Simulation summary

According to r²SCAN, C14 Be2Re has an E above hull of 0.0 meV per atom, a cohesive energy of 5.45 eV per atom, a D(EF) of 0.33 per eV per atom, an unrenormalized Sommerfeld coefficient γ0 of 2.31 mJ/(mol K²), a density ρ of 11.61 g/cm3 and a SOC-corrected formation energy of -0.394 eV per atom. As measured, it has a density of 11.632 g/cm³ (X-ray density).

According to PBEsol+DMFT, MoMn2Ga (Fm-3m) has a Sommerfeld constant of 52.68 mJ/(mol K²).

According to r²SCAN, gamma′-AlCu3 has an entropy of lattice vibrations at 50 K of 7.2 J/(mol K), an entropy of lattice vibrations at 100 K of 33.6 J/(mol K), an entropy of lattice vibrations at 200 K of 83.2 J/(mol K), an entropy of lattice vibrations at 298 K of 118.8 J/(mol K), an entropy of lattice vibrations at 600 K of 185.6 J/(mol K) and an entropy of lattice vibrations at 1000 K of 236.0 J/(mol K).

At the PET-OMAD-S (machine-learned potential) level, CuLuSe2 (C2/m, no. 12) shows a lowest zone-centre optic mode frequency (negative when imaginary) of 48.95 cm^-1, an average linear CTE at 300 K of 16.76 ppm/K, a Grüneisen parameter at 300 K of 1.395, a heat capacity at 300 K under constant pressure of 98.44 J/(mol K) and an absolute entropy at 298.15 K of 163.60 J/(mol K).

According to r2SCAN+rVV10, dicopper antimonide (Cu2Sb) (C2/m, no. 12) has an E above hull of 89 meV per atom, a cohesive energy of 3.60 eV per atom, a D(EF) of 0.31 per eV per atom, an unrenormalized Sommerfeld coefficient γ0 of 2.22 mJ/(mol K²), a density ρ of 8.22 g/cm3 and a SOC-corrected formation energy of 0.091 eV per atom. Experimentally, Cu2Sb (P4/nmm) has a formation enthalpy of -2.74 kcal/mol (298 K). Experimentally, Cu2Sb (cuprostibite, P4/nmm) has a density of 8.42 g/cm³ (calculated from cell, natural mineral, X-ray).

According to r²SCAN, PdAg2Zn4 (P2/m) has an E above hull of 99 meV per atom, a cohesive energy of 2.38 eV per atom, a D(EF) of 0.30 per eV per atom, an unrenormalized Sommerfeld coefficient γ0 of 4.90 mJ/(mol K²) and a density ρ of 9.03 g/cm3.

At the r²SCAN level, AlZnAu6Ba2 (R-3m, no. 166) shows an E above hull of 53 meV per atom, a cohesive energy of 3.58 eV per atom, a D(EF) of 0.40 per eV per atom, an unrenormalized Sommerfeld coefficient γ0 of 9.4 mJ/(mol K²), a density ρ of 10.57 g/cm3 and a SOC-corrected formation energy of -0.610 eV per atom.

According to r²SCAN, Ir3Ca2As4 (Fmmm, no. 69) has an E above hull of 121 meV per atom, a cohesive energy of 4.79 eV per atom, a D(EF) of 0.54 per eV per atom, an unrenormalized Sommerfeld coefficient γ0 of 11.52 mJ/(mol K²), a density ρ of 8.99 g/cm3 and a SOC-corrected formation energy of -0.659 eV per atom.

According to PBEsol+DMFT, PbTi4SiN2 (P2/m, no. 10) has a Sommerfeld constant of 14.816 mJ/(mol K²).

According to r2SCAN+rVV10, harmonic, at constant volume, ZnCaSe2 (Pmn2_1, no. 31) has an isochoric heat capacity at 298 K from r2SCAN harmonic lattice dynamics of 95.2 J/(mol K).

According to r²SCAN, HfZrBiP (P-3m1) has an E above hull of 0.0 meV per atom, a cohesive energy of 5.45 eV per atom, a D(EF) of 0.25 per eV per atom, an unrenormalized Sommerfeld coefficient γ0 of 2.32 mJ/(mol K²), a density ρ of 9.78 g/cm3 and a SOC-corrected formation energy of -1.008 eV per atom.

According to r2SCAN+rVV10, Cu2UBa2As4 (C2/m, no. 12) has an E above hull of 2 meV per atom, a cohesive energy of 4.35 eV per atom, a D(EF) of 0.58 per eV per atom, an unrenormalized Sommerfeld coefficient γ0 of 12.24 mJ/(mol K²), a density ρ of 7.00 g/cm3 and a SOC-corrected formation energy of -0.917 eV per atom.

According to r2SCAN+rVV10, Fr2S2 (Immm, no. 71) has a CV,m at 50 K of 60.4 J/(mol K), a CV,m at 100 K of 80.8 J/(mol K), a CV,m at 200 K of 91.6 J/(mol K), a CV,m at 298 K of 95.6 J/(mol K), a CV,m at 600 K of 98.4 J/(mol K) and a CV,m at 1000 K of 99.2 J/(mol K).

According to a learned potential, harmonic, on a structure that the potential relaxed and DFT didn't, Ba3Zn4 (Immm) has a MLIP ratio of the top to the bottom of the first phonon gap (1 if gapless) of 1, a vibrational zero-point energy calculated with a machine learning force field of 15.1 meV per atom and a vibrational entropy at 298 K by a learned potential of 354.9 J/(mol K).

At the r²SCAN level, Ir6Ba4O19 (I23, no. 197) shows an E above hull of 0.0 meV per atom, a cohesive energy of 5.19 eV per atom, a D(EF) of 0.28 per eV per atom, an unrenormalized Sommerfeld coefficient γ0 of 19.1 mJ/(mol K²), a density ρ of 7.94 g/cm3 and a SOC-corrected formation energy of -1.597 eV per atom.

According to r2SCAN+rVV10, Bi3SnBa2 (Pnma, no. 62) has an E above hull of 43 meV per atom, a cohesive energy of 3.34 eV per atom, a D(EF) of 0.32 per eV per atom, an unrenormalized Sommerfeld coefficient γ0 of 4.62 mJ/(mol K²), a density ρ of 7.64 g/cm3 and a SOC-corrected formation energy of -0.750 eV per atom.